r2SCAN+U gives Cr2P3TeO12 in Cc a Cr spin moment magnitude (with SOC) of 2.36 μB, a Te spin moment magnitude (with SOC) of 0.19 μB and a net spin moment μS from a spin-orbit calculation of 0.98 μB per formula unit.

r²SCAN predicts that CmVO₄ in No. 141 has a Cm spin moment magnitude (with SOC) of 6.26 μB.

r2SCAN+U gives Pu₂LuO₆ in No. 71 a Pu spin moment magnitude (with SOC) of 3.16 μB and a net spin moment μS from a spin-orbit calculation of 6.73 μB per formula unit.

r2SCAN+rVV10 predicts that RbSrNpBr6 in P-31c has a Np spin moment magnitude (with SOC) of 3.64 μB and a net spin moment μS from a spin-orbit calculation of 3.88 μB per formula unit.

r²SCAN gives Pt₃AgO₆ in No. 65 an Ag spin moment magnitude (with SOC) of 0.23 μB and a net spin moment μS from a spin-orbit calculation of 0.60 μB per formula unit.

r2SCAN+U predicts that Pu₂NaF₇ in No. 166 has a Pu spin moment magnitude (with SOC) of 4.16 μB.

r²SCAN predicts that Pt₆CoHf in No. 123 has a Co spin moment magnitude (with SOC) of 2.38 μB, a Pt spin moment magnitude (with SOC) of 0.15 μB and a net spin moment μS from a spin-orbit calculation of 3.16 μB per formula unit.

r2SCAN+U predicts that KLiPuCl6 in P-31c has a Pu spin moment magnitude (with SOC) of 3.68 μB and a net spin moment μS from a spin-orbit calculation of 3.86 μB per formula unit.

r²SCAN predicts that Pt₉PdRu₂ in No. 123 has a Ru spin moment magnitude (with SOC) of 1.73 μB.

r²SCAN predicts that PtRbO₂ in No. 63 has a Pt spin moment magnitude (with SOC) of 0.24 μB and an O spin moment magnitude (with SOC) of 0.19 μB.

r2SCAN+U predicts that NpSr₂K₃O₆ in No. 12 has a Np spin moment magnitude (with SOC) of 1.73 μB and a net spin moment μS from a spin-orbit calculation of 1.88 μB per formula unit.

r²SCAN predicts that SnFe₄Sc in No. 216 has a Sc spin moment magnitude (with SOC) of 0.47 μB, a Fe spin moment magnitude (with SOC) of 2.80 μB and a net spin moment μS from a spin-orbit calculation of 10.13 μB per formula unit.

r2SCAN+rVV10 predicts that PuLa₂Na₃Te₆ in No. 12 has a Pu spin moment magnitude (with SOC) of 4.78 μB.

r²SCAN gives Ag₄EuSb₂ in No. 166 a Eu spin moment magnitude (with SOC) of 6.81 μB and a net spin moment μS from a spin-orbit calculation of 6.94 μB per formula unit.

r²SCAN predicts that PuZnSrO₅ in No. 15 has a Pu spin moment magnitude (with SOC) of 1.81 μB.

r²SCAN predicts that TiMnFeSn in F-43m has a Ti spin moment magnitude (with SOC) of 1.08 μB, a Mn spin moment magnitude (with SOC) of 3.60 μB, a Fe spin moment magnitude (with SOC) of 2.74 μB and a net spin moment μS from a spin-orbit calculation of 4.87 μB per formula unit.